{"compound": "Rb2CdSiO4", "space_group": "No. 20", "method": "r2SCAN meta-GGA", "energy above hull [meV/atom]": 0.0, "cohesive energy [eV/atom]": 4.52, "density [g/cm³]": 4.75}
{"compound": "BaSrSeF2", "space_group": "No. 99", "method": "r²SCAN+rVV10 shifted to the HSE06 gap", "refractive index at 589 nm (across c)": 1.92, "refractive index at 589 nm (along c)": 1.85}
{"compound": "NiMn2SnO6", "space_group": "No. 1", "method": "r²SCAN+U", "Curie temperature [K]": 147, "mean field temperature [K]": 211, "Curie Weiss temperature [K]": 134, "magnon bandwidth [meV]": 55, "spin wave stiffness [meV Å²]": 94, "exchange stiffness [pJ/m]": 2.1}
{"compound": "KTiHF6", "space_group": "P1", "method": "r2SCAN meta-GGA", "hole mass (at 10° from [111]) [m_e]": 6.9, "hole mass (at 5° from [11−1]) [m_e]": 12}
{"compound": "MgGa4Al4", "space_group": "No. 139", "method": "r2SCAN meta-GGA", "colour CIELAB (L*)": 96, "colour CIELAB (a*)": 0.00, "colour CIELAB (b*)": 0.00, "colour CIELAB (C*)": 0.00}
{"compound": "Cs3Ru2As3", "space_group": "No. 11", "method": "r²SCAN+rVV10", "plasma frequency [eV]": 1.62, "rms Fermi velocity [×10⁵ m/s]": 2.07, "resistivity times mean free path [×10⁻¹⁶ Ω m²]": 41.5, "lowest plasma frequency [eV]": 0.98, "highest plasma frequency [eV]": 2.28, "resistivity times mean free path along best axis [×10⁻¹⁶ Ω m²]": 22.4}
{"compound": "Ba3Ti14N21", "space_group": "P3", "system": "(2-1-11) surface", "method": "r2SCAN meta-GGA", "surface energy [J/m²]": 1.17}
{"compound": "Y6Ag5Bi", "space_group": "No. 71", "method": "r2SCAN meta-GGA", "resistivity times mean free path along worst axis [×10⁻¹⁶ Ω m²]": 25.8}
{"compound": "C9H7NO4Zn", "space_group": "No. 15", "system": "S on the O site, 8f position, fractional coordinates 0.21, 0.01, 0.3, with the compound's decomposition products as reservoirs", "method": "r²SCAN+rVV10 with HSE06 band edges", "formation energy with Fermi level at valence band top (charge 0) [eV]": 1.62, "formation energy with Fermi level at valence band top (charge -1) [eV]": 6.45}
{"compound": "Ca3Ni2O7", "space_group": "No. 36", "method": "r²SCAN+U", "site moments (Ni) [μB]": 0.61}
{"compound": "Na6CdCl8", "space_group": "Fm-3m", "system": "Na on Cd's site", "method": "r²SCAN with HSE06 band edges", "remark": "further charges may be stable", "unpaired electrons (charge 0)": 1, "unpaired electrons (charge -1)": 0.00}
{"compound": "MgZnO2", "space_group": "No. 26", "system": "hole carriers", "method": "r²SCAN + SOC", "Seebeck coefficient at 600 K (doping 1e+18 per cm³) [μV/K]": 804, "Seebeck coefficient at 600 K (doping 1e+19 per cm³) [μV/K]": 606, "Seebeck coefficient at 600 K (doping 1e+20 per cm³) [μV/K]": 408, "Seebeck coefficient at 600 K (doping 1e+21 per cm³) [μV/K]": 219}
{"compound": "K2ThCl6", "space_group": "P-62m", "system": "anion: Cl", "method": "r²SCAN+rVV10", "energy of hydrolysis to HCl [eV per H₂O]": 0.30}
{"compound": "ZrWSi(001) surface", "space_group": "No. 62", "system": "8.2-Å-thick slab", "method": "r2SCAN meta-GGA", "work function [eV]": 4.13}
{"compound": "La4Te3S", "space_group": "No. 65", "method": "r²SCAN+rVV10", "permittivity at 633 nm (ε1)": 0.26, "permittivity at 633 nm (ε2)": 3.1}
{"compound": "AgAsO3", "space_group": "No. 148", "method": "r2SCAN meta-GGA", "formation energy [eV per atom]": -0.99}
{"compound": "Ni3Ge2", "space_group": "No. 166", "method": "r2SCAN meta-GGA", "absorption of a small sphere in water (400 to 700 nm) [μm²/μm³]": 19, "absorption of a small sphere in water (700 to 1350 nm) [μm²/μm³]": 3.4}
{"compound": "La5MgCu4", "space_group": "No. 123", "method": "r2SCAN meta-GGA", "elastic constant (C11) [GPa]": 73.5, "elastic constant (C12) [GPa]": 37.4, "elastic constant (C13) [GPa]": 39.6, "elastic constant (C33) [GPa]": 60.2, "elastic constant (C44) [GPa]": 22.8, "elastic constant (C66) [GPa]": 21.5}
{"compound": "CoPdAgIn", "space_group": "No. 47", "system": "+4.5% shear deformation between [001] and [010]", "method": "CHGNet 0.3.0 (machine-learned potential)", "remark": "doubtful: it relaxed to a cell whose proportions differ from the given one's by over 8%", "lowest optical phonon at the zone centre (negative if imaginary) [cm⁻¹]": 91.84}
{"compound": "Zr2Ni2Zn3", "space_group": "C2/m", "method": "r2SCAN meta-GGA", "states at the Fermi level per eV per atom of its element (Zr 4d)": 0.94, "states at the Fermi level per eV per atom of its element (Ni 3d)": 0.35, "states at the Fermi level per eV per atom of its element (Zn 3d)": 0.012}
{"compound": "C4H7N3O2", "space_group": "P21/c", "method": "r²SCAN+rVV10", "mean Bader basin volume (C) [Å³]": 7.9, "mean Bader basin volume (H) [Å³]": 3.2, "mean Bader basin volume (O) [Å³]": 17.2, "mean Bader basin volume (N) [Å³]": 14.8}
{"compound": "Y4PtSeS2", "space_group": "No. 10", "method": "r2SCAN meta-GGA", "states at the Fermi level per eV per atom of its element (Y 4d)": 0.74, "states at the Fermi level per eV per atom of its element (Pt 5d)": 0.11, "states at the Fermi level per eV per atom of its element (Se 4p)": 0.067, "states at the Fermi level per eV per atom of its element (S 3p)": 0.078}
{"compound": "(NH4)2CdNi(SCN)6", "space_group": "P21/c", "method": "r²SCAN+rVV10", "mean Bader charge (Cd) [e]": 1.02, "mean Bader charge (Ni) [e]": 1.42, "mean Bader charge (C) [e]": 0.58, "mean Bader charge (N) [e]": -1.31, "mean Bader charge (H) [e]": 0.49, "mean Bader charge (S) [e]": 0.12}
{"compound": "Zr2ON2", "space_group": "No. 1", "method": "r2SCAN meta-GGA", "hole mass (at 17° from [11−1]) [m_e]": 1.3, "hole mass (at 19° from the normal to the ac plane) [m_e]": 1.5, "hole mass (at 6° from [101]) [m_e]": 3.2}
{"compound": "Pd5AuSi", "space_group": "No. 123", "method": "r2SCAN meta-GGA", "field gradient's asymmetry (Si)": 0.00}
{"compound": "MgGaAlSe2STe", "space_group": "P1", "method": "DFT (PBEsol)", "calculated band gap [eV]": 1.98}
{"compound": "Ni2Pt3(0001) surface", "space_group": "No. 166", "method": "r2SCAN meta-GGA", "surface energy [J/m²]": 1.12}
{"compound": "tetragonal AlInP2(100) [zincblende (110)] covered by hexagonal Ho(10-10)", "method": "r²SCAN+rVV10", "remark": "this method failed a lab check: work of separation", "work of separation [J/m²]": 2.40}
{"compound": "Y4C2SbS", "space_group": "No. 187", "method": "r2SCAN meta-GGA", "permittivity at 633 nm (ε1)": 4.5, "permittivity at 633 nm (ε2)": 8.5}
{"compound": "ZrGa2Al6", "space_group": "No. 12", "method": "r2SCAN meta-GGA", "unscreened plasma energy of free electrons [eV]": 5.49, "least unscreened plasma energy over polarisations [eV]": 4.45, "lowest plasmon [eV]": 15.46, "plasmonic quality −ε1/ε2 at 633 nm": 0.21, "sunlight absorbed by an opaque piece [%]": 28, "daylight through a 10 nm film [%]": 8}
{"compound": "Y2PdZn3Ga4", "space_group": "No. 115", "method": "r2SCAN meta-GGA", "volume [Å³ per atom]": 18.0}
{"compound": "Ga0.25Al0.75As–Ga0.875Al0.125As heterointerface grown on In0.5Ga0.5P(001)", "method": "HSE06 + SOC", "electron barrier from the first layer into the second [eV]": -0.185, "hole barrier from the first layer into the second [eV]": -0.370, "calculated first layer's gap [eV]": 1.975, "calculated second layer's gap [eV]": 1.421}